Computed values

Compound  Space group  Theory  Remark  Result
K2NiF4-type dicalcium silicate  -  r2SCAN meta-GGA  -  volume of the unit cell 148.9 Å³; number of atoms in the cell 14
Sn2CN4  No. 41  DFT (PBEsol)  -  unit cell volume (Z = 4) 532.5 Å³
Ba3NiO4  No. 167  HSE06 hybrid DFT  -  conventional cell volume (hexagonal axes) 884.8 Å³; number of formula units Z 6
ordered Cs2Cd0.5Zn0.5Sn  No. 84  r2SCAN+rVV10  -  unit cell volume (16 atoms) 720.6 Å³
Ca3Cd2As2S2  No. 166  r2SCAN+rVV10  -  unit cell volume (hexagonal axes) 635.3 Å³; number of atoms in the cell 27
magnesium zirconate  No. 62  r2SCAN meta-GGA  -  volume of the unit cell (20 atoms) 229.1 Å³
Ni7Al6Si2  No. 166  r2SCAN meta-GGA  -  unit cell volume (hexagonal axes) 539.5 Å³; number of formula units Z 3
V5RhZn2  No. 115  DFT (PBEsol)  -  unit cell volume 103.7 Å³; number of atoms in the cell 8
HfRh3  No. 221  r2SCAN meta-GGA  -  cell volume 60.04 Å³; number of atoms in the cell 4
Sc5Sn3  P63/mcm  r2SCAN meta-GGA  -  unit cell volume (16 atoms) 374.6 Å³
ScPd2Co  No. 123  DFT (PBEsol)  -  unit cell volume 57.78 Å³; number of atoms in the cell 4; volume per atom 14.44 Å³
Hg2SnF6  No. 148  HSE06 hybrid DFT  -  unit cell volume (hexagonal axes, 27 atoms) 519.2 Å³; volume per atom 19.23 Å³
Ba2Ag2Al2Ga3Sn  No. 5  DFT (PBEsol)  -  unit cell volume 463.6 Å³; number of atoms in the cell 20
LiSrIn4  No. 71  r2SCAN meta-GGA  -  unit cell volume (12 atoms) 326.6 Å³
silver nitrate  No. 18  DFT-LDA  doubtful: it relaxed to a cell whose proportions differ from the given one's by over 8%  volume of the unit cell 119.1 Å³; number of formula units Z 2
KHI2  I4/mcm  r2SCAN meta-GGA  -  unit cell volume (Z = 4) 559.6 Å³
TaMoCSe2  No. 156  r2SCAN+D3(BJ)  -  unit cell volume 83.31 Å³; number of formula units Z 1
WPt3Cu2  No. 123  r2SCAN meta-GGA  -  cell volume 84.67 Å³; number of formula units Z 1
CaPd2Sn  No. 59  DFT (PBEsol)  -  cell volume V (8 atoms) 164.6 Å³
BaInO3  No. 221  DFT (PBEsol)  -  volume of the unit cell 74.34 Å³; number of formula units Z 1
BeCd3Te4  No. 121  DFT-LDA  -  cell volume V (Z = 2) 469.0 Å³
lithium metavanadate  No. 148  r2SCAN meta-GGA  -  volume of the conventional unit cell (hexagonal axes) 289.8 Å³; number of formula units Z 6
SiSn  No. 51  GFN1-xTB (tight binding)  -  conventional cell volume 107.6 Å³; number of formula units Z 2
BiSbSTe2  No. 8  PET-OMAD-S (machine-learned potential)  -  unit cell volume 593.7 Å³; number of formula units Z 4
rocksalt calcium oxide  No. 225  DFT (PBE)  -  unit cell volume 112.7 Å³; number of formula units Z 4
CoPt3  No. 65  EAM (force field)  -  cell volume V (Z = 2) 111.7 Å³
Sc5Sb4Se  No. 71  r2SCAN meta-GGA  -  conventional cell volume 489.0 Å³; number of atoms in the cell 20
C8H12S4  No. 2  HSE06+D3  -  cell volume V 274.7 Å³; number of formula units Z 1
Ti4C2GeCd  No. 187  BEEF-vdW  -  unit cell volume (Z = 1) 114.9 Å³
RbAlS2  No. 15  PBEsol+D3  -  volume of the unit cell (Z = 4) 429.8 Å³
BaSr2MgSi2O8  No. 164  SevenNet-0+D3(BJ) (machine-learned potential)  -  unit cell volume (Z = 1) 185.2 Å³
Ag7Mg7Fe3AlO3F27  No. 143  r2SCAN+U  -  volume of the unit cell 578.9 Å³; number of atoms in the cell 48